- intermetallic CaSc3Ga4 [P4/mmm]: r2SCAN meta-GGA (remark: metallic, and in good metals electrons carry most of the heat) B/G 1.92, longitudinal sound velocity v_L 5.03 km/s, transverse elastic wave velocity v_t 2.79 km/s, average sound velocity 3.11 km/s, Debye characteristic temperature 342 K, minimum lattice thermal conductivity κ_min 0.81 W/(m·K)
- SrTaAsO6 [P312], conduction electrons: r2SCAN+SOC (PF/τ)_max (300 K) 4.0 ×10¹⁰ W/(m K² s), (PF/τ)_max (600 K) 11 ×10¹⁰ W/(m K² s), (PF/τ)_max (900 K) 20 ×10¹⁰ W/(m K² s)
- intermetallic AuSnIn2 [Pm], keeping the AuAgIn2 lattice: HSE06 hybrid DFT density of states N(E) averaged over approximately E_F ± 0.2 eV 0.325 states/eV per atom, ⟨v_F⟩ 11.35 10⁵ m/s
- half-Heusler zirconium nickel tin, N substitutional on Sn (N_Sn): r2SCAN with HSE06 band edges (remark: further charges may be stable) unpaired electron count at charge +1 0.00, unpaired electron count at charge 0 1